1. Rb3PaU2Se6 in No. 12: r²SCAN+rVV10 unit cell volume (Z = 2) 749.0 Å³
2. CI2Se4 in No. 33: vdW-DF3-opt2 (remark: doubtful: it relaxed to a cell whose proportions differ from the given one's by over 8%) unit cell volume 823.6 Å³, number of atoms in the cell 28
3. Pb3Sn3S3TeSe2 in No. 8: DFT (PBEsol) unit cell volume 640.8 Å³, number of atoms in the cell 24
4. SiC (carborundum) in No. 156: rev-vdW-DF2 unit cell volume (6 atoms) 66.43 Å³, volume per atom 11.07 Å³
5. Au3Pd2 in I4/mmm: PET-OMAD-S (machine-learned potential) unit cell volume (Z = 2) 159.2 Å³
6. LiSnNO in No. 59: r2SCAN meta-GGA unit cell volume 85.09 Å³, number of formula units Z 2
7. Hf2Nb3 in No. 139: DFT (PBE) unit cell volume (Z = 2) 197.2 Å³
8. LiPd2FeO4 in No. 129: PBE+U unit cell volume (Z = 2) 201.4 Å³
9. SiGe3 in No. 115: DFT (PBEsol) unit cell volume 87.93 Å³, number of formula units Z 1
10. Rh2ZnAl in No. 123: DFT (PBEsol) unit cell volume (4 atoms) 52.37 Å³, volume per atom 13.09 Å³
11. In5Al2As5Sb2 in No. 160: PET-MAD-S 1.6 (machine-learned potential) unit cell volume (hexagonal axes, Z = 3) 1200 Å³
12. V4W4Sn in Imm2: DFT (PBEsol) unit cell volume (18 atoms) 270.5 Å³